## Ba4 Ir3 Si20(211) slab [Pm$\bar{3}$n]
r2SCAN results
surface energy: 0.83 J/m²